First-principles data

We ran r2SCAN+D3(BJ) on Hf3ZrSe8 (R-3m) and found that its lowest photon energy hν with α ≥ 10 μm⁻¹ is 1.830 eV, its 589 nm reflectivity is 45.42 %, its optical constant n at 589 nm is 4.677, its absorption index k at 589 nm is 1.430, its optical constant n at 193 nm is 2.127 and its absorption index k at 193 nm is 1.751.